DFT results

At the CAM-B3LYP level, In2GaAsPSb in No. 1 shows an energy of mixing from In2GaAs2Sb and In2GaP2Sb in the Cm structure of -4.445 meV/atom.